- C15 LaRu2 (space group Fd-3m), neutral V_Ru, ruthenium-rich environment: r²SCAN unrelaxed formation energy 1.02 eV, change of net moment 0.0 μB
- MgCdSn2Sb4 (space group I-4): PET-OMAD-S (machine-learned potential) formation energy -0.05 eV/atom
- ZrTi2AgC (space group P4/mmm): r²SCAN reflectance (450 nm) 50 %, reflectance (550 nm) 50 %, reflectance (633 nm) 52 %, reflectance (650 nm) 51 %
- LaY4Ag5 (space group P4/mmm): r²SCAN volume 24.6 Å³/atom
- La5Ni2Au (space group I4/mcm): r²SCAN net magnetic moment 0.16 μB/atom
- Cu2TaF8 (space group P-3m1): r2SCAN+U unscreened plasma energy of free electrons 1.33 eV, least unscreened plasma energy over polarisations 0.27 eV, lowest plasmon 1.38 eV, interband onset 6.60 eV, width of clear window above plasmon 5.22 eV, sunlight absorbed by an opaque piece 87 %
- Cs2Ag2F5 (space group P4/mmm): r2SCAN+rVV10 shear modulus 19 GPa, Young's modulus 50 GPa
- MnNiSeS (space group Pmm2), 1 + 1 superlattice: HSE theoretical band gap 0.00 eV